Computed values

compound	space group	case	theory	result
TiP2O6F2	P-3m1	-	r2SCAN+rVV10	VB1–VB2 splitting 0.41 eV
Cs3CoN6O12 (110) surface	Fm-3	O (out of N2O) termination above 2 O, 2 N (out of N2O) and O, from the bulk band edges	r2SCAN+U	valence band maximum below the vacuum level 6.96 eV
Y3ScAu4	P4/mmm	-	r2SCAN	plasma frequency ωp 5.06 eV; Fermi-surface rms average of vF 6.25 ×10⁵ m/s; ρ0 × λ 12.6 ×10⁻¹⁶ Ω m²; minimum plasma frequency 4.46 eV; ωp,max 5.34 eV; figure of merit ρλ along the optimal transport axis 11.3 ×10⁻¹⁶ Ω m²
Ir3Te4Se2	C2/m	-	r2SCAN	plasma frequency ωp 2.12 eV; Fermi-surface rms average of vF 3.15 ×10⁵ m/s; ρ0 × λ 37.2 ×10⁻¹⁶ Ω m²; minimum plasma frequency 1.61 eV; ωp,max 2.45 eV; figure of merit ρλ along the optimal transport axis 30.7 ×10⁻¹⁶ Ω m²
monoclinic LaNbO4(010)/orthorhombic Bi2S3(100) heterostructure	-	-	r2SCAN+rVV10 with HSE06 band edges	valence-band edge of LaNbO4 above that of Bi2S3 -1.90 eV
Ru2YB2	I4/mmm	-	r2SCAN	average Bader volume of Y 15.2 Å^3; average Bader volume of Ru 18.2 Å^3; average Bader volume of B 11.1 Å^3
C4H12CuN2O4	P21/c	at a pressure of 0.5 GPa	rVV10	largest on-site spin moment 0.583 μB
MgCa4Ba	Pmma	-	r2SCAN	plasma frequency ωp 1.83 eV; Fermi-surface rms average of vF 2.67 ×10⁵ m/s; ρ0 × λ 45.1 ×10⁻¹⁶ Ω m²; minimum plasma frequency 1.41 eV; ωp,max 2.28 eV; figure of merit ρλ along the optimal transport axis 30.9 ×10⁻¹⁶ Ω m²
Pt8GaAl2	Immm	-	r2SCAN	E_form -0.62 eV per atom
ZnY5Te4 (310) surface	I4/m	-	r2SCAN	E_vac − EF 3.26 eV
ordered Ga0.75Al0.25Sb	P-43m	-	r2SCAN	atomic volume 29.0 Å³ per atom
HfMnSb2	P-3m1	-	PBEsol+DMFT	largest persistent d-electron local moment in the paramagnet 3.651 μB; maximum short-time (τ = 0) d-shell moment 3.777 μB